First-principles data

At the r2SCAN+rVV10 level, the (0001) face of HgP2 (R3m) (outermost layer Hg, subsurface P, from the bulk band edges) shows a surface electron affinity of 4.3 eV. At the DFT (r2SCAN) level, the (101) face of ZrS (I4_1md) (outermost layer half a layer of S, subsurface Zr, from the bulk band edges) shows a surface electron affinity of 3.6 eV.